Simulation summary

In2SiTe (I-42d) by r2SCAN+rVV10 => isochoric specific heat at 298 K 0.243 J/(g K)
Np(PO4)F (P21/c) by r²SCAN => isochoric specific heat at 298 K 0.352 J/(g K)